Calculated properties

formula & symmetry & theory & result \\
\hline
K2PdBr4 & P4/mmm & r2SCAN meta-GGA & cell volume V (7 atoms) 238.4 Å³ \\
AlAuHf & F-43m, no. 216 & DFT-LDA & cell volume V (Z = 4) 235.3 Å³ \\